DFT results

[AM05] Li₂WO₃(TeO₃) [P2₁/c, monoclinic]: unit cell volume = 491.6 Å³, number of atoms in the cell = 40
[r²SCAN] Hf₁₀N₁₃ [C2/m, monoclinic]: unit cell volume = 607.7 Å³, number of formula units Z = 2, volume per atom = 13.21 Å³
[rev-vdW-DF2] YGa [Cmcm, orthorhombic]: unit cell volume (8 atoms) = 188.8 Å³, volume per atom = 23.60 Å³
[MACE-MPA-0 (machine-learned potential)] FeNiF₆ [R-3, rhombohedral] (remark: doubtful: it relaxed to a cell whose proportions differ from the given one's by over 8%): unit cell volume (hexagonal axes) = 345.8 Å³, number of atoms in the cell = 24
[rev-vdW-DF2] Se₂S [P2₁, monoclinic]: unit cell volume = 154.0 Å³, number of formula units Z = 2
[r²SCAN] Rb4LiI5 [Immm]: unit cell volume = 918.2 Å³, number of formula units Z = 2
[r²SCAN] HgSnSTe [P2₁/m, monoclinic]: unit cell volume (8 atoms) = 218.7 Å³
[MACE-MPA-0 (machine-learned potential)] RbK₂Ag₃C₆ [C2/m, monoclinic]: unit cell volume = 616.5 Å³, number of atoms in the cell = 24, volume per atom = 25.69 Å³
[GGA-PBE] BiCu₂O₄ [I4₁/a, tetragonal]: unit cell volume = 336.3 Å³, number of formula units Z = 4
[r²SCAN] NbAu₄ [I4/m, tetragonal]: unit cell volume (10 atoms) = 174.7 Å³
[r2SCAN+rVV10] GeHgSe2 [R3m]: unit cell volume (hexagonal axes) = 316.7 Å³, number of formula units Z = 3, volume per atom = 26.39 Å³
[rVV10] Na₂BaSiSe₄ [I-42m, tetragonal]: unit cell volume (Z = 2) = 454.8 Å³, volume per atom = 28.43 Å³
[PET-OMAD-S (machine-learned potential)] In₃NbS₄ [I-43m, cubic]: unit cell volume = 413.2 Å³, number of atoms in the cell = 16, volume per atom = 25.82 Å³
[r²SCAN] K₆Be₈O₁₁ [P-1, triclinic]: unit cell volume = 314.2 Å³, number of atoms in the cell = 25, volume per atom = 12.57 Å³
[r2SCAN+rVV10] Na₂Pb₃Br₈ [C2/m, monoclinic]: unit cell volume = 873.3 Å³, number of formula units Z = 2
[GGA-PBEsol] Cd₆S₅Se [P3m1, trigonal]: unit cell volume (12 atoms) = 303.0 Å³
[r2SCAN+D4] Sb₂TeS₆ [C2/m, monoclinic]: unit cell volume = 429.3 Å³, number of formula units Z = 2
[r²SCAN] Hf2GeSi [P21/m]: unit cell volume = 139.6 Å³, number of atoms in the cell = 8, volume per atom = 17.45 Å³
[TPSS] BaInO₃ [Pm-3m, cubic]: unit cell volume (5 atoms) = 76.45 Å³
[PET-OMat-S (machine-learned potential)] MgHg₃ZnTe₅ [Imm2, orthorhombic]: unit cell volume = 696.9 Å³, number of formula units Z = 2, volume per atom = 34.85 Å³
[GGA-PBE] NiAl₂ [Immm, orthorhombic]: unit cell volume (6 atoms) = 81.09 Å³, volume per atom = 13.52 Å³
[r²SCAN] Pd₅Ni [P4/mmm, tetragonal]: unit cell volume (6 atoms) = 85.78 Å³
[r²SCAN] Co4SnSb12 [Im-3]: unit cell volume = 763.0 Å³, number of atoms in the cell = 34
[GGA-PBEsol] MgCd₇O₈ [Pm, monoclinic]: unit cell volume = 251.3 Å³, number of formula units Z = 1
[PET-OMAD-S (machine-learned potential)] Pb₅C₂Ge₃ [R3m, rhombohedral]: unit cell volume (hexagonal axes) = 781.4 Å³, number of formula units Z = 3, volume per atom = 26.05 Å³
[r2SCAN+rVV10] Na4P2Se6 [P1]: unit cell volume = 304.3 Å³, number of atoms in the cell = 12
[SevenNet-0 (machine-learned potential)] In3As2Sb [Cm]: unit cell volume = 763.8 Å³, number of atoms in the cell = 24
[r²SCAN] K2Cr3S6 [C2/m]: unit cell volume (Z = 2) = 473.4 Å³
[PBE+D3(BJ)] Al₂Sn [I4/mmm, tetragonal]: unit cell volume = 118.8 Å³, number of formula units Z = 2
[r2SCAN+rVV10] BaSb2Te4 [Fdd2]: unit cell volume = 2040 Å³, number of atoms in the cell = 56
[PET-MAD-S 1.6 (machine-learned potential)] In2Ga2SeTe3 [Fmm2]: unit cell volume = 952.5 Å³, number of formula units Z = 4
[r²SCAN] La₂Sn₂S₃OCl₂ [Pm, monoclinic]: unit cell volume (Z = 1) = 295.7 Å³